DFT results

According to r2SCAN meta-GGA, rhombohedral Er$_2$SbSe (#166) (remark: doubtful: the cells may be in different spin or electronic states, so their differences needn't come from the stated change) has a unit cell volume (hexagonal axes, 12 atoms) of 334.9 Å³.
According to MACE-MPA-0 (machine-learned potential), tetragonal MnFe$_2$ZnN (#123) has a cell volume of 55.20 Å³ and a number of formula units Z of 1.
According to LAK, tetragonal RuNiSi$_4$ (#123) has a unit cell volume of 84.89 Å³ and a number of formula units Z of 1.
According to r2SCAN meta-GGA, monoclinic KNd$_2$NbO$_6$ (#12) has a volume of the unit cell of 606.0 Å³, a number of atoms in the cell of 40 and a volume per atom of 15.15 Å³.